Computed values

SnPb₃GeSi (Cm); PBEsol; conventional cell volume: 390.7 Å³; number of formula units Z: 2; volume per atom: 32.56 Å³
Cu₃SeSCl₂ (C2); r2SCAN; conventional cell volume (28 atoms): 594.4 Å³
Sc₂Ti₂O₇ (Fd3̄m); r2SCAN; conventional cell volume (88 atoms): 940.7 Å³; volume per atom: 10.69 Å³
ZrWSe₄ (P2/m); rVV10; conventional cell volume: 139.4 Å³; number of formula units Z: 1
Y₂MgAl (Fm3̄m); r2SCAN; conventional cell volume (16 atoms): 400.2 Å³
TiSn2Si3O12 (P2); PET-MAD-S 1.6 (machine-learned potential); conventional cell volume: 274.1 Å³; number of atoms in the cell: 18; volume per atom: 15.23 Å³
BeTe (P4/nmm); r2SCAN+D3(BJ); conventional cell volume (4 atoms): 94.68 Å³; volume per atom: 23.67 Å³
SrHg₂F₆ (Immm); r2SCAN+rVV10; conventional cell volume: 263.9 Å³; number of atoms in the cell: 18; volume per atom: 14.66 Å³